Calculated properties

Crystal  Symmetry  Theory  Long-wavelength limit of the optical refractive index n∞  Electronic contribution to the dielectric constant  Index of refraction at 589 nm  Long-wavelength refractive-index anisotropy  Birefringence at 589 nm  Abbe number Vd
monoclinic Fr2Na3H5  C2/m, No. 12  r²SCAN shifted to the HSE06 gap  1.72  2.95  1.78  0.024  0.029  17
hexagonal Tl3PO4 (thallium(I) phosphate)  P6_3, No. 173  r²SCAN shifted to the HSE06 gap  2.08  4.32  2.17  0.043  0.060  16